Calculated properties

* Co2NiSiY2 [Cmcm, No. 63]: DFT-r2SCAN unit cell volume 374.9 Å³, number of atoms in the cell 24
* B2F2O3Sn [P31m, No. 157]: r2SCAN+rVV10 unit cell volume 81.76 Å³, number of atoms in the cell 8, volume per atom 10.22 Å³
* S3Sn2Sr [I4/mmm, No. 139]: DFT-r2SCAN unit cell volume (12 atoms) 308.6 Å³
* Ge2PtZr [Pmn21, No. 31]: PET-MAD-S 1.6 (machine-learned potential) unit cell volume 143.9 Å³, number of formula units Z 2
* Tm4Nb2O11 [P1]: DFT-PBE unit cell volume 213.9 Å³, number of formula units Z 1, volume per atom 12.58 Å³
* ordered Si1.5Ge0.5C [I-4m2, No. 119]: DFT-PBEsol unit cell volume (12 atoms) 157.3 Å³
* Ba2NiO6Sn [Fm-3m, No. 225]: DFT-r2SCAN unit cell volume 540.4 Å³, number of atoms in the cell 40, volume per atom 13.51 Å³
* Mg2CdZnS4 [R3m]: r2SCAN+D4 unit cell volume (hexagonal axes) 425.3 Å³, number of atoms in the cell 24
* TiNb2O4 [C2/m]: r2SCAN+U unit cell volume 672.6 Å³, number of formula units Z 8
* GeNi2Si [Pmm2, No. 25]: PET-OMat-S (machine-learned potential) unit cell volume 49.63 Å³, number of formula units Z 1, volume per atom 12.41 Å³
* GeNaP [R3m, No. 160]: optB88-vdW unit cell volume (hexagonal axes, Z = 3) 197.8 Å³, volume per atom 21.98 Å³
* AlIn2Y3 [P4/mmm, No. 123]: DFT-r2SCAN unit cell volume 152.5 Å³, number of formula units Z 1
* LiO4Rb2V [Cmc21, No. 36]: DFT-r2SCAN unit cell volume 539.2 Å³, number of atoms in the cell 32, volume per atom 16.85 Å³
* InAl4SbAs4 [Imm2]: TM unit cell volume 496.6 Å³, number of formula units Z 2, volume per atom 24.83 Å³
* Be4HgSTe4 [R3m, No. 160]: r2SCAN+D3(BJ) unit cell volume (hexagonal axes, 30 atoms) 682.5 Å³, volume per atom 22.75 Å³
* In6O12Sr4Te [I-43m, No. 217]: SevenNet-0 (machine-learned potential) unit cell volume 1103 Å³, number of atoms in the cell 46
* Li2SrTiO4 [I-42m]: DFT-r2SCAN unit cell volume (Z = 2) 192.2 Å³
* Co3SiTa8 [P422, No. 89]: DFT-PBEsol unit cell volume (12 atoms) 183.7 Å³
* PdS6Ta2 [C2/m, No. 12]: rev-vdW-DF2 unit cell volume (18 atoms) 345.2 Å³
* In4O10SiSn [Amm2, No. 38]: DFT-PBEsol unit cell volume (32 atoms) 422.6 Å³, volume per atom 13.21 Å³
* SiS2 [Pnnm]: MS1 unit cell volume (Z = 2) 104.2 Å³
* K2LiScI2Br4 [I4/m]: DFT-r2SCAN unit cell volume (Z = 2) 643.3 Å³
* zircon-type HoO4V: r2SCAN0 unit cell volume 309.1 Å³, number of atoms in the cell 24
* GaTi [Cmcm, No. 63]: DFT-r2SCAN unit cell volume 127.3 Å³, number of atoms in the cell 8
* AgAlNiTi [P4mm, No. 99]: DFT-PBEsol unit cell volume 57.11 Å³, number of formula units Z 1
* fcc Pt: SevenNet-0 (machine-learned potential) unit cell volume 63.00 Å³, number of atoms in the cell 4
* CaHf(BO3)2 [R-3]: r2SCANh unit cell volume (hexagonal axes) 335.7 Å³, number of formula units Z 3, volume per atom 11.19 Å³
* K4NaCl5 [Immm]: DFT-PBEsol unit cell volume 575.7 Å³, number of formula units Z 2
* Nd2InGe2 [P4/mbm]: DFT-r2SCAN unit cell volume (10 atoms) 247.6 Å³, volume per atom 24.76 Å³
* AlBi2Nd [P-1, No. 2]: r2SCAN+rVV10 unit cell volume 2229 Å³, number of atoms in the cell 80, volume per atom 27.86 Å³
* AsRb3S11Ta2 [Cc, No. 9]: DFT-r2SCAN unit cell volume (68 atoms) 1857 Å³
* CsGaS2-mC64 [C2/c]: DFT-r2SCAN unit cell volume 1829 Å³, number of formula units Z 16